Task: estimate the r2SCAN+rVV10 result for the HfSe<sub>3</sub>(001) [P2<sub>1</sub>/m]/Si<sub>3</sub>Ge(112) [P-4m2] [diamond structure (110)] interface.
Answer: interfacial work of separation 1.62 J/m^2, minimum interfacial distance 2.23 Å and dipole-induced potential shift at the interface 0.114 eV

Q: What does r2SCAN+rVV10 give for P-4m2 HgCdTe2(001) [zincblende (100)] on I4/mmm OsAl2(001)?
A: The interfacial work of separation is 1.32 J/m^2, the minimum interfacial distance is 2.51 Å and the dipole-induced potential shift at the interface is 1.03 eV.

Q: What does r2SCAN+rVV10 give for Fm-3m Co(111) on R-3m Sb2Te3(0001) (remark: this method failed a lab check: work of separation)?
A: The interfacial work of separation is 1.36 J/m^2.

Task: estimate the r2SCAN+rVV10 result for the GdInO<sub>3</sub>(10-10) [P6<sub>3</sub>cm]/Zn<sub>2</sub>SnO<sub>4</sub>(001) [Imma] [spinel (100)] interface.
Answer: interfacial work of separation 1.74 J/m^2, minimum interfacial distance 2.00 Å and dipole-induced potential shift at the interface -0.21 eV

Q: What does r2SCAN+rVV10 give for the BaAu<sub>2</sub>P<sub>4</sub>(011) [Fddd]/ZrSe<sub>2</sub>(0001) [P-3m1] interface?
A: The interfacial work of separation is 0.508 J/m^2, the minimum interfacial distance is 2.39 Å and the dipole-induced potential shift at the interface is -0.327 eV.

Q: What does r2SCAN+rVV10 give for the ZnTe(100) [F-43m]/SrMg<sub>2</sub>As<sub>2</sub>(10-11) [P-3m1] interface?
A: The interfacial work of separation is 0.713 J/m^2, the minimum interfacial distance is 2.42 Å and the dipole-induced potential shift at the interface is 1.23 eV.

Q: What does r2SCAN+rVV10 give for the Si<sub>3</sub>N<sub>4</sub>(10-10) [P31c]/Bi<sub>2</sub>GeO<sub>5</sub>(100) [Cmc2<sub>1</sub>] interface?
A: The interfacial work of separation is 3.22 J/m^2, the minimum interfacial distance is 1.64 Å and the dipole-induced potential shift at the interface is 1.30 eV.

Task: estimate the r2SCAN+rVV10 result for the AlInP<sub>2</sub>(100) [P-4m2] [zincblende (110)]/SrSe(100) [Fm-3m] interface.
Answer: interfacial work of separation 0.42 J/m^2, minimum interfacial distance 2.82 Å and dipole-induced potential shift at the interface 1.38 eV

Q: What does r2SCAN+rVV10 give for the LaNi<sub>2</sub>(110) [Fd-3m]/KNdS<sub>2</sub>(10-14) [R-3m] interface (remark: this method failed a lab check: work of separation)?
A: The interfacial work of separation is 0.993 J/m^2.

Q: What does r2SCAN+rVV10 give for P4/mmm PdHg(110) on Im-3m Mo(111)?
A: The interfacial work of separation is 3.09 J/m^2, the minimum interfacial distance is 2.65 Å and the contact potential is 0.450 eV.

Task: estimate the r2SCAN+rVV10 result for the TaB<sub>2</sub>(10-11) [P6/mmm]/Gd<sub>2</sub>O<sub>3</sub>(110) [Ia-3] interface (remark: this method failed a lab check: work of separation).
Answer: interfacial work of separation 1.35 J/m^2

Q: What does r2SCAN+rVV10 give for the Sb<sub>2</sub>Te(0001) [P-3m1]/CaGeN<sub>2</sub>(110) [I-42d] interface (remark: this method failed a lab check: work of separation)?
A: The interfacial work of separation is 0.61 J/m^2.

Task: estimate the r2SCAN+rVV10 result for the ScNiSb(110) [F-43m]/ZrO<sub>2</sub>(110) [Pca2<sub>1</sub>] interface.
Answer: interfacial work of separation 1.50 J/m^2, minimum interfacial distance 1.98 Å and dipole-induced potential shift at the interface 1.18 eV

Q: What does r2SCAN+rVV10 give for P63/mmc YSF(0001) on Immm K2PtS2(011)?
A: The interfacial work of separation is 0.744 J/m^2, the minimum interfacial distance is 2.46 Å and the dipole-induced potential shift at the interface is 1.48 eV.

Task: estimate the r2SCAN+rVV10 result for the Au(111) [Fm-3m]/Cu(100) [Fm-3m] interface, fit 3.
Answer: interfacial work of separation 3.06 J/m^2, minimum interfacial distance 2.58 Å and contact potential 0.602 eV

Q: What does r2SCAN+rVV10 give for Fm-3m YH2(111) on Pbcn W2C(101)?
A: The interfacial work of separation is 2.92 J/m^2, the minimum interfacial distance is 1.82 Å and the contact potential is -1.43 eV.

Q: What does r2SCAN+rVV10 give for the Sb<sub>2</sub>Se<sub>3</sub>(101) [Pnma]/Ba<sub>2</sub>ZrO<sub>4</sub>(001) [I4/mmm] interface?
A: The interfacial work of separation is 0.30 J/m^2, the minimum interfacial distance is 2.94 Å and the dipole-induced potential shift at the interface is 1.10 eV.

Q: What does r2SCAN+rVV10 give for the Au(100) [Fm-3m]/ZrSiO<sub>4</sub>(110) [I4<sub>1</sub>/amd] interface (remark: this method failed a lab check: work of separation)?
A: The interfacial work of separation is 0.490 J/m^2.

Q: What does r2SCAN+rVV10 give for the AlInAs<sub>2</sub>(112) [P-4m2] [zincblende (110)]/Bi<sub>12</sub>GeO<sub>20</sub>(110) [I23] interface?
A: The interfacial work of separation is 0.76 J/m^2, the minimum interfacial distance is 1.76 Å and the dipole-induced potential shift at the interface is 1.29 eV.

Q: What does r2SCAN+rVV10 give for the ErSb(100) [Fm-3m]/LiI(100) [Fm-3m] interface (remark: this method failed a lab check: work of separation)?
A: The interfacial work of separation is 0.72 J/m^2.

Q: What does r2SCAN+rVV10 give for the ScGe(001) [Cmcm]/V<sub>3</sub>Sb(100) [Pm-3n] interface?
A: The interfacial work of separation is 3.20 J/m^2, the minimum interfacial distance is 2.40 Å and the contact potential is 0.03 eV.

Q: What does r2SCAN+rVV10 give for Fm-3m ThGe(100) on P63/mmc Ru(0001), fit 3?
A: The interfacial work of separation is 3.54 J/m^2, the minimum interfacial distance is 2.47 Å and the contact potential is -1.21 eV.

Q: What does r2SCAN+rVV10 give for Fm-3m NaF(100) on P42/mnm TiO2(100)?
A: The interfacial work of separation is 0.219 J/m^2, the minimum interfacial distance is 2.68 Å and the dipole-induced potential shift at the interface is -0.181 eV.

Task: estimate the r2SCAN+rVV10 result for Tl(0001) on ZrSi(111) (FeB structure).
Answer: interfacial work of separation 1.37 J/m^2, interfacial work of adhesion (bounded above by 2γ of the metal) 0.94 J/m^2, contact angle θ 0 degrees and equilibrium interfacial distance d<sub>0</sub> 1.88 Å